Calculated properties

## Mg2PtSi (P63/mmc)
r2SCAN results
total spin moment per formula unit: 0.00 μB